Calculated properties

r2SCAN+U gives CoF$_{9}$Ga$_{2}$ (space group C2/m) (remark: without LO-TO splitting) a highest Γ-point phonon frequency of 703 cm^-1. PBEsol predicts that Br$_{6}$CdK$_{2}$Sn (space group R3) has a computed bandgap of 1.61 eV. r2SCAN+rVV10 predicts that the (110) surface of Co2NiGa3 (space group P4/mmm) (3.9 Å film) has an average DOS within approximately ±0.2 eV of the Fermi level of 0.334 states/eV per atom, a spin polarization near the Fermi level of 12.56 % and a maximum spin magnetic moment on a single atom of 1.746 μ_B. r²SCAN gives AuGa$_{3}$Ge$_{2}$La$_{3}$ (space group P$\bar{6}$2m) an interband ε$_{2}$ at 3 eV of 19 and an interband ε$_{2}$ at 5 eV of 6.5. r²SCAN predicts that BaF$_{8}$Sc$_{2}$ (space group C2/m) has a clamped-ion dielectric permittivity ε(∞) of 2.69, a lattice contribution to the permittivity ε$_{latt}$ of 9.31, an index of refraction of 1.64, a birefringence Δn of 0.033, a below-gap reflectance of 0.059 and an electronic contribution to the polarizability of 11.6 Å³ per formula unit. r²SCAN predicts that Ca$_{2}$O$_{7}$Ta$_{2}$ (space group Cmc2$_{1}$) has a highest polar LO phonon frequency of 883 cm^-1. r²SCAN predicts that IrKS$_{2}$ (11$\bar{2}$0) (space group R$\bar{3}$m) (7.4 Å thick film) has a mean distance to the closest neighbouring atom of 2.505 Å, a film thickness (nucleus to nucleus) of 6.630 Å and a minimum interatomic distance of 2.256 Å. r²SCAN predicts that AgCu$_{4}$Sb (space group F$\bar{4}$3m) has a V/N of 14.4 Å³ per atom.